crystal, space group, case, theory, surface ionization energy [eV]
SrCu2O2, I4_1/amd, "(100) facet, terminated by a half-occupied layer of Cu, with SrCuO2 beneath, from the bulk band edges", DFT-r2SCAN, 3.8